Simulation summary

formula  space group  case  theory  calculated bandgap energy [eV]
NbTa2SiC4  P3m1  -  HSE06  0.00
Ga$_2$AlAs$_3$  P3m1, #156  at 1 GPa  r2SCAN  1.34